Calculated properties

Calculations on Mn₂Fe₄Al₂C (No. 123) with r2SCAN+SOC yield a spin-only saturation magnetization μ₀M_s of 1.71 T.

With r2SCAN+rVV10 with HSE06 band edges, we obtain for I-42m Cu2CdGeTe4(103) on R3m MoS2(0001) a valence-band edge of Cu₂CdGeTe₄ above that of MoS₂ of 0.85 eV and a conduction-band edge of Cu₂CdGeTe₄ above that of MoS₂ of -0.03 eV.

Calculations on SrIrIn₂ (No. 63) with r²SCAN yield an axial thermal expansivity (1/a)(da/dT) at 300 K of 7.0 ppm/°C, a linear thermal expansion coefficient α_b at 300 K of 21.0 ppm/°C and an axial thermal expansivity α_c at 300 K of 13.0 ppm/°C.

Calculations on NpCCl (C2/m) with r2SCAN+rVV10 yield a formation energy of -1.34 eV/atom.

Calculations on the cubic CuBr(110)/cubic Ge(110) heterojunction, lattice match 2 with HSE06 (remark: this method missed its lab check) yield a valence-band edge of CuBr above that of Ge of -0.55 eV and a conduction-band edge of CuBr above that of Ge of 0.92 eV. When the interface of Ge with CuBr is measured, the valence band offset is 0.7 eV (Ge's edge is the higher, photoemission) and the conduction band offset is 1.6 eV (CuBr's edge is the higher, photoemission).

With r²SCAN, we obtain for MgRh2Sn4 (R-3m) a ρλ along the worst axis of 36.9 ×10⁻¹⁶ Ω m².

Calculations on the (100) surface of Zr₂TaSi₂ (No. 127) (slab thickness = 10.2 Å) with r²SCAN yield a work function φ of 3.70 eV.

With r²SCAN, we obtain for monoclinic CuF₂ a total magnetic moment per atom of 0.00 μB/atom.

Calculations on Ca₂B₂O₅ (No. 14) with r²SCAN yield a calculated smallest direct band-gap energy E_g,dir of 5.48 eV.

With r2SCAN and PBEsol+U, we obtain for AgAlCr₄S₈ (No. 216) a maximum TSM electromechanical coupling k² of 0.3 %, a maximum e_31,f of a clamped film of 0.13 C/m² and a highest figure of merit for piezoelectric energy harvesting of 0.16 GPa.

With HSE06, we obtain for Ba5Zr2N6 (P-1) a calculated bandgap of 2.39 eV.

Calculations on LiMgInSe₃ (No. 8) with r2SCAN+rVV10 yield a formation energy of -1.15 eV/atom.

With r²SCAN, we obtain for La₄Nb₄W₅O₂₇ (No. 123) a total magnetic moment per atom of 0.00 μB/atom.

Calculations on CaCO₃-IIIb (No. 2) with r²SCAN yield a total (electronic + ionic) dielectric constant of 8.1. When CaCO3 (calcite, R-3c) is measured, the static permittivity is 8 (300 K).

With LDA, we obtain for Co3GaAl2 (P4/mmm) a cell volume per atom of 11.0 Å3/atom.

Calculations on Ba2Sn3O8 (C2/m) with r²SCAN yield a 44 component of the elastic stiffness tensor in Voigt notation of 48.7 GPa, a 55 component of the elastic stiffness tensor in Voigt notation of 52.1 GPa, a 66 component of the elastic stiffness tensor in Voigt notation of 16.1 GPa, a 15 component of the elastic stiffness tensor in Voigt notation of 1.5 GPa, a 25 component of the elastic stiffness tensor in Voigt notation of -2.0 GPa and a 35 component of the elastic stiffness tensor in Voigt notation of -13.7 GPa.

Calculations on MoCr₂Pt₉ (No. 123) with r²SCAN yield a Mo 4d orbital occupancy per atom of 5.1, an occupied Mo 4d band center relative to the Fermi level of -3.53 eV, a Cr 3d orbital occupancy per atom of 4.9, an occupied Cr 3d band center relative to the Fermi level of -2.06 eV, a Pt 5d orbital occupancy per atom of 8.9 and an occupied Pt 5d band center relative to the Fermi level of -3.79 eV.

With r²SCAN, we obtain for IrAgB (No. 43) an interband part of Im ε(ω) at a photon energy of 0.5 eV of 53, an interband part of Im ε(ω) at a photon energy of 0.75 eV of 27, an interband part of Im ε(ω) at a photon energy of 1 eV of 20, an interband part of Im ε(ω) at a photon energy of 1.25 eV of 18, an interband part of Im ε(ω) at a photon energy of 1.5 eV of 15 and an interband part of Im ε(ω) at a photon energy of 2 eV of 19.

With SCAN+rVV10, we obtain for Ni₂Cu₃ (No. 71) a total magnetic moment per atom of 0.16 μB/atom.

With HSE06, we obtain for K₃Bi₂TiTe₆ (No. 12) a calculated smallest direct band-gap energy E_g,dir of 1.63 eV.

With WC, we obtain for HfTi₂Pt₄Bi₄ (No. 121) a calculated bandgap of 0.31 eV.

Calculations on UFe₄Al₈ (No. 139) with r²SCAN yield a cell volume per atom of 14.7 Å3/atom.

Calculations on ScPtCuTl (No. 216) with r²SCAN yield a calculated bandgap of 0.00 eV.

Calculations on HfPd₂Zn (No. 225) with r²SCAN yield a ⟨q_Bader⟩(Hf) of 1.81 e, a ⟨q_Bader⟩(Pd) of -1.01 e and a ⟨q_Bader⟩(Zn) of 0.21 e.

With r²SCAN, we obtain for β-Cu₂As₂O₇ a b-axis electron effective mass of 2.5 mₑ, a m_e* (21° from a*) of 6.2 mₑ and a m_e* at 21° from c of 20 mₑ.

With MACE-MPA-0 (machine-learned potential), we obtain for Ac₄N₂O₂BrCl (No. 8) a formation energy of -2.44 eV/atom.

Calculations on PdAg₂Zn₆ (No. 189) with r²SCAN yield an unscreened Drude plasma energy of 7.58 eV, a smallest principal value of unscreened ħω_p of 6.51 eV, an energy of the lowest plasmon mode of 10.96 eV, a Q_LSP (−ε′/ε″) at 633 nm of 1.2, a solar-weighted absorptance of an optically thick sample of 22 % and a T_lum (film thickness 10 nm) of 28 %.

Calculations on 3R-ZrCl₂ with r2SCAN+rVV10 yield a pressure coefficient of the band gap dE_g/dP of -9.7 meV/GPa, a calculated volume deformation potential of the band gap a_V of 0.31 eV, a calculated V(∂E_g^dir/∂V) of 0.06 eV and a modulus of hydrostatic compression of 31.6 GPa.

With r²SCAN, we obtain for CaGeIrO₆ (No. 163) a 11 component of the elastic stiffness tensor in Voigt notation of 268 GPa, a 12 component of the elastic stiffness tensor in Voigt notation of 126 GPa, a 13 component of the elastic stiffness tensor in Voigt notation of 68.4 GPa, a 33 component of the elastic stiffness tensor in Voigt notation of 124 GPa, a 44 component of the elastic stiffness tensor in Voigt notation of 50.6 GPa and a 15 component of the elastic stiffness tensor in Voigt notation of 15.3 GPa.

With r²SCAN, we obtain for the (110) surface of NaMoO₃ (No. 62) a surface energy γ of 1.20 J m⁻².

With HSE06+SOC, we obtain for conduction-band electrons in Cu₆TaVS₈ (No. 115) a largest ratio of power factor to scattering time at 300 K with a thermopower of at least 100 μV/K in magnitude of 5.4 ×10¹⁰ W/(m K² s).

Calculations on gillespite-type SrCrSi₄O₁₀ with r2SCAN+U yield an rms vibrational amplitude of strontium along a single axis at T = 298 K of 0.093 Å, an rms vibrational amplitude of chromium along a single axis at T = 298 K of 0.086 Å, an rms vibrational amplitude of silicon along a single axis at T = 298 K of 0.079 Å and an rms vibrational amplitude of oxygen along a single axis at T = 298 K of 0.123 Å.